compound & space group & functional & result \\
\hline
La4Ni3Sn & Pmm2 & DFT-r2SCAN & ε_2^inter(3 eV) 14; ε_2^inter(5 eV) 6.3 \\
HfMoMn4 & F-43m & DFT-r2SCAN & ε_2^inter(3 eV) 19; ε_2^inter(5 eV) 11 \\
Ta3Ru & Immm & DFT-r2SCAN & ε_2^inter(0.5 eV) 55; ε_2^inter(0.75 eV) 55; ε_2^inter(1 eV) 46; ε_2^inter(1.25 eV) 40; ε_2^inter(1.5 eV) 38; ε_2^inter(2 eV) 31 \\
CuPtO2 & Pmmm & r2SCAN+U & ε_2^inter(3 eV) 2.2; ε_2^inter(5 eV) 5.1 \\
MgRhPd2B & P4/mmm & DFT-r2SCAN & ε_2^inter(3 eV) 8.7; ε_2^inter(5 eV) 4.2 \\
CaLa2Pd2 & P4/mbm & DFT-r2SCAN & ε_2^inter(3 eV) 8.5; ε_2^inter(5 eV) 6.8 \\
YRhSb2 & P4/nmm & DFT-r2SCAN & ε_2^inter(3 eV) 11; ε_2^inter(5 eV) 7.4 \\
YbB2O4 & Pbcn & DFT-r2SCAN & ε_2^inter(3 eV) 0.93; ε_2^inter(5 eV) 0.63 \\
Nb7Ga3 & C2/m & DFT-r2SCAN & ε_2^inter(0.5 eV) 68; ε_2^inter(0.75 eV) 59; ε_2^inter(1 eV) 49; ε_2^inter(1.25 eV) 42; ε_2^inter(1.5 eV) 40; ε_2^inter(2 eV) 28 \\
In4GaSn & P4/mmm & DFT-r2SCAN & ε_2^inter(3 eV) 4.8; ε_2^inter(5 eV) 1.4 \\
Ca2In3Ge2 & Cmmm & DFT-r2SCAN & ε_2^inter(3 eV) 11; ε_2^inter(5 eV) 4.4 \\
SbP5 & P21/m & DFT-r2SCAN & ε_2^inter(0.5 eV) 1.9; ε_2^inter(0.75 eV) 3.4; ε_2^inter(1 eV) 4.4; ε_2^inter(1.25 eV) 8.1; ε_2^inter(1.5 eV) 14; ε_2^inter(2 eV) 21 \\
TaMn2Pt & P4/mmm & DFT-r2SCAN & ε_2^inter(3 eV) 20; ε_2^inter(5 eV) 9.5 \\
Pd2CuSn & Fm-3m & DFT-r2SCAN & ε_2^inter(0.5 eV) 17; ε_2^inter(0.75 eV) 4.7; ε_2^inter(1 eV) 2.2; ε_2^inter(1.25 eV) 1.3; ε_2^inter(1.5 eV) 1.1; ε_2^inter(2 eV) 6.3 \\
CuAmOTe & P4/nmm & DFT-r2SCAN & ε_2^inter(3 eV) 5.9; ε_2^inter(5 eV) 5.9 \\
BaSrMg2Bi4 & I4mm & r2SCAN+rVV10 & ε_2^inter(0.5 eV) 6.0; ε_2^inter(0.75 eV) 7.0; ε_2^inter(1 eV) 2.4; ε_2^inter(1.25 eV) 2.0; ε_2^inter(1.5 eV) 2.1; ε_2^inter(2 eV) 3.3 \\